Calculated properties

Q: What does MACE-MPA-0 (machine-learned potential) give for Cd4HgO5 [I4/m]?
A: The unit-cell volume is 278.8 Å³, the number of atoms in the cell is 20 and the volume per atom is 13.94 Å³.

Q: What does SevenNet-0 (machine-learned potential) give for orthorhombic AgNiLa$_2$Ge$_4$ [Amm2, no. 38]?
A: The conventional cell volume is 337.9 Å³ and the number of formula units Z is 2.

Q: What does DFT-r2SCAN give for rhombohedral Mo$_4$C$_3$ [R$\bar{3}$m, no. 166]?
A: The cell volume (hexagonal axes, Z = 3) is 240.0 Å³ and the volume per atom is 11.43 Å³.

Task: estimate the DFT-PBEsol result for orthorhombic Ti$_2$PbBaO$_6$ [Amm2, no. 38].
Answer: unit cell volume 251.8 Å³ and number of atoms in the cell 20

Q: What does DFT-PBEsol give for tetragonal LaNaO$_2$ [I4$_1$/amd, no. 141]?
A: The unit cell volume (16 atoms) is 258.6 Å³.

Task: estimate the r²SCAN+D4 result for monoclinic Ge$_3$Sb$_2$Se$_6$ [C2/m, no. 12].
Answer: cell volume (44 atoms) 1149 Å³

Task: estimate the MACE-MPA-0 (machine-learned potential) result for orthorhombic In$_5$GaAs$_6$ [Pmm2, no. 25].
Answer: unit cell volume (12 atoms) 344.7 Å³

Q: What does MACE-MPA-0 (machine-learned potential) give for Ti2MnFe [P4/mmm]?
A: The unit-cell volume (Z = 1) is 52.07 Å³ and the volume per atom is 13.02 Å³.

Task: estimate the DFT-HSE06 result for orthorhombic Ca$_2$SrTe$_3$ [Immm, no. 71].
Answer: unit-cell volume (12 atoms) 409.8 Å³ and volume per atom 34.15 Å³

Task: estimate the DFT-PBEsol result for monoclinic Sn$_2$Se$_3$S [C2, no. 5].
Answer: unit cell volume 355.2 Å³, number of formula units Z 2 and volume per atom 29.60 Å³

Task: estimate the BLYP result for monoclinic TaAlO$_4$ [P2/c, no. 13].
Answer: conventional cell volume (12 atoms) 127.5 Å³ and volume per atom 10.62 Å³

Task: estimate the DFT-r2SCAN result for orthorhombic AuAgY$_2$Ca$_2$Te$_6$ [Amm2, no. 38].
Answer: volume of the conventional unit cell (24 atoms) 712.3 Å³ and volume per atom 29.68 Å³

Q: What does optPBE-vdW give for monoclinic TlPdPt [C2/m, no. 12]?
A: The unit cell volume (12 atoms) is 218.3 Å³.

Q: What does DFT-r2SCAN give for tetragonal SnZnTi$_6$ [P4/mmm, no. 123]?
A: The cell volume V is 135.7 Å³ and the number of formula units Z is 1.

Task: estimate the DFT-r2SCAN result for Ru4PtCu3Al8 [Amm2].
Answer: unit-cell volume (32 atoms) 424.3 Å³

Task: estimate the rSCAN result for MAX-phase V$_2$CGe.
Answer: volume of the unit cell 93.90 Å³, number of formula units Z 2 and volume per atom 11.74 Å³

Task: estimate the optB88-vdW result for orthorhombic InBiBa$_2$Se$_5$ [Cmc2$_1$, no. 36].
Answer: unit cell volume (36 atoms) 1113 Å³ and volume per atom 30.91 Å³

Q: What does PET-OMat-S (machine-learned potential) give for tetragonal TiMgCs$_2$Te$_4$ [I$\bar{4}$2m, no. 121]?
A: The cell volume V is 644.1 Å³ and the number of atoms in the cell is 16.

Task: estimate the DFT-PBE result for orthorhombic SnAu$_2$S$_3$ [Imm2, no. 44].
Answer: volume of the conventional unit cell 300.3 Å³ and number of formula units Z 2

Task: estimate the GFN1-xTB (tight binding) result for Ti4AlCN2 [P-6m2].
Answer: cell volume 85.44 Å³ and number of formula units Z 1

Task: estimate the r²SCAN+rVV10 result for monoclinic Sb$_2$B$_4$O$_{12}$C$_2$ [P2$_1$/c, no. 14].
Answer: unit cell volume (Z = 2) 515.2 Å³

Q: What does r²SCAN+rVV10 give for orthorhombic VPbO$_3$Cl [Pnma, no. 62]?
A: The unit cell volume (Z = 4) is 373.3 Å³ and the volume per atom is 15.55 Å³.

Task: estimate the DFT-PBEsol result for trigonal In$_2$CdMg$_9$ [P$\bar{3}$m1, no. 164].
Answer: unit cell volume 262.5 Å³ and number of formula units Z 1

Q: What does DFT-PBEsol give for rhombohedral PbAg$_4$P$_{10}$ [R3m, no. 160]?
A: The unit-cell volume (hexagonal axes, 45 atoms) is 921.1 Å³.